Simulation summary

[r²SCAN] KHg4Bi3 (P4/mmm, tetragonal): electronic DOS in a window of about ±0.2 eV centered on the Fermi energy = 0.360 states/eV per atom
[GGA-PBEsol] TiNbMoCu (F-43m), -0.5% biaxial strain in the (001) plane: electronic DOS in a window of about ±0.2 eV centered on the Fermi energy = 0.992 states/eV per atom, average Fermi velocity = 3.399 10⁵ m/s, energy relative to the unstrained structure = 0.335 meV atom⁻¹, mean in-plane stress σ∥ (positive = tensile) = -0.714 GPa
[r2SCAN+D3(BJ)] TaSe2, freestanding sheet, two layers, parallel, Se over Ta: electronic DOS in a window of about ±0.2 eV centered on the Fermi energy = 0.557 states/eV per atom, interlayer binding energy of the bilayer = 0.427 J m-2
[HSE] RuB2 (Pmmn, orthorhombic), +0.5% biaxial strain in the (100) plane: electronic DOS in a window of about ±0.2 eV centered on the Fermi energy = 0.119 states/eV per atom, energy relative to the unstrained structure = 0.982 meV atom⁻¹, mean in-plane stress σ∥ (positive = tensile) = 3.478 GPa
[LDA] ordered CdS0.75Se0.25 (I4/mmm, tetragonal): electronic DOS in a window of about ±0.2 eV centered on the Fermi energy = 0.229 states/eV per atom
[r²SCAN] Y2CoPt (P4/mmm, tetragonal): electronic DOS in a window of about ±0.2 eV centered on the Fermi energy = 0.427 states/eV per atom, average Fermi velocity = 6.238 10⁵ m/s, spin polarisation in the vicinity of the Fermi level = 32.14 %, GH = 49.76 GPa, Young's modulus E in the Hill approximation = 127.3 GPa, elastic modulus C11 = 177.2 GPa
[LDA] MoRu2Zn (Fm-3m, cubic), at 10 GPa: electronic DOS in a window of about ±0.2 eV centered on the Fermi energy = 0.252 states/eV per atom, average Fermi velocity = 5.127 10⁵ m/s
[MS-B86bl] SrCu (I4/mmm): electronic DOS in a window of about ±0.2 eV centered on the Fermi energy = 0.486 states/eV per atom, structural energy difference relative to the P63/mmc form = 97.04 meV atom⁻¹
[rMS-RPBEl] FePt2Ni (P4/mmm, tetragonal), +1.5% biaxial strain in the (001) plane: electronic DOS in a window of about ±0.2 eV centered on the Fermi energy = 0.676 states/eV per atom, average Fermi velocity = 4.022 10⁵ m/s, spin polarisation in the vicinity of the Fermi level = -56.06 %, maximum local spin moment = 3.356 μB, energy relative to the unstrained structure = 5.584 meV atom⁻¹, mean in-plane stress σ∥ (positive = tensile) = 4.441 GPa
[TM] CsTcI6 (R-3m, rhombohedral): electronic DOS in a window of about ±0.2 eV centered on the Fermi energy = 1.587 states/eV per atom
[LDA] Co2PtNiSi2 (P-4m2, tetragonal): electronic DOS in a window of about ±0.2 eV centered on the Fermi energy = 0.583 states/eV per atom
[r2SCAN+D3(BJ)-ATM] CaSiS3 (Pm-3m, cubic): electronic DOS in a window of about ±0.2 eV centered on the Fermi energy = 0.352 states/eV per atom